{"formula": "L10-ordered GaMn", "xc": "DFT-r2SCAN", "scattering efficiency of the strongest Raman line [×10⁻⁹ per cm per sr]": 0, "sum of the scattering efficiencies of all Raman lines [×10⁻⁹ per cm per sr]": 0}